First-principles data

HSE06 gives substitutional Ti on the Hf site in CrHfCN in P4/mmm, no. 123 (1 of 8 replaced) a substitution energy of -0.11 eV.